Calculated properties

* potassium copper magnesium chloride K₃CuMg₂Cl₉ in C2/m: r²SCAN shifted to the HSE06 gap calculated offset of the absorption onset above the band gap 0.66 eV, absorption threshold for vertical transitions at α = 10 μm⁻¹ 3.09 eV, coefficient of direct absorption for 589 nm light 0.00 per μm, theoretical maximum power conversion efficiency of a 0.5 μm thick solar cell from direct absorption 5.6 %
* FeCo₅Pd₂ intermetallic in P3m1, (112̄0) facet, 3.8 Å thick film: r2SCAN calculated VBM–CBM gap 0.00 eV